Computed values

Formula; Symmetry; Method; Frequency of the lowest Γ-point optical mode (negative values denote imaginary frequencies) [cm^-1]
C15 Ni₂La; -; HSE06; 88.88
Zr-Ti-Cu compound ZrTiCu; P4/nmm; HSE06; 82.70